DFT results

According to r2SCAN+rVV10, GaICl (C2/m, monoclinic) has a ΔEf of -0.9 eV per atom.

At the r2SCAN level, intermetallic HfNb3Co8 (R3m, rhombohedral) shows a ΔEf of -0.1 eV per atom.

At the PBEsol level, CaMgSn2Al (I-4m2) shows a ΔEf of -0.3 eV per atom.

At the r2SCAN level, Ti4GaGe3Te4 (P-42m, tetragonal) shows a ΔEf of -0.6 eV per atom.

According to PBEsol, Mn2SiGe (P21, monoclinic) has a ΔEf of -0.4 eV per atom.

At the r2SCAN+U+rVV10 level, TlCu(CO3)(OH) (P63/m) shows a ΔEf of -1.2 eV per atom.

According to r2SCAN+rVV10, the rubidium yttrium uranium sulfide Rb2YUS4 (P2/m, monoclinic) has a ΔEf of -2.0 eV per atom.

At the r2SCAN level, the yttrium gallium oxide Y4Ga2O9 (P21/c, monoclinic) shows a ΔEf of -3.3 eV per atom.